First-principles data

| compound | space group | theory | result |
|---|---|---|---|
| PbHg₄SeTe₄ | Imm2, orthorhombic | r2SCAN+rVV10 | unit-cell volume 713.8 Å³; number of formula units Z 2 |
| Li₂LaPd₂ | Fmmm, orthorhombic | SOGGA | volume of the conventional unit cell 375.6 Å³; number of atoms in the cell 20; volume per atom 18.78 Å³ |
| InGaHf₃N₃SeBr | P3̄, trigonal | r2SCAN+rVV10 | unit cell volume (Z = 6) 1070 Å³ |
| Y₂MnFe | R3m, rhombohedral | r2SCAN+rVV10 | volume of the unit cell (hexagonal axes, Z = 3) 284.5 Å³ |
| In₃Ga₂NSb₄ | Imm2, orthorhombic | DFT-PBEsol | unit cell volume 550.1 Å³; number of formula units Z 2; volume per atom 27.51 Å³ |
| ZrTi₂N₃ | P6̄2c, hexagonal | MACE-MPA-0 (machine-learned potential) | unit cell volume 139.0 Å³; number of formula units Z 2 |
| rock-salt InSe | - | PET-OMat-S (machine-learned potential) | volume of the unit cell (8 atoms) 208.4 Å³ |
| Rh₃TeBr₇ | P3m1, trigonal | r2SCAN+rVV10 | cell volume 283.7 Å³; number of formula units Z 1 |
| Co₄Pt₂TiNiAl₈ | Imm2, orthorhombic | vdW-DF-C09 | volume of the unit cell 414.7 Å³; number of atoms in the cell 32 |
| Ti4Zn | I4/mmm | DFT-PBEsol | cell volume V 160.0 Å³; number of atoms in the cell 10; volume per atom 16.00 Å³ |
| BaPdO₃ | P6₃/mmc, hexagonal | r2SCAN+rVV10 | unit-cell volume (20 atoms) 277.4 Å³ |
| Si₂GeC | P4̄m2, tetragonal | DFT-PBEsol | conventional cell volume (4 atoms) 59.69 Å³ |
| Ag₃Zn | P6₃/mmc, hexagonal | DFT-r2SCAN | volume of the unit cell 131.6 Å³; number of atoms in the cell 8; volume per atom 16.45 Å³ |
| Sc₃HgN | Pm3̄m, cubic | DFT-r2SCAN | unit cell volume (5 atoms) 86.60 Å³ |
| Sn₄GeSe₅ | R3̄m, rhombohedral | DFT (LDA) | unit cell volume (hexagonal axes) 742.7 Å³; number of formula units Z 3 |
| Pb₂CdS₃ | Immm, orthorhombic | PET-MAD-S 1.6 (machine-learned potential) | unit cell volume (Z = 2) 294.1 Å³ |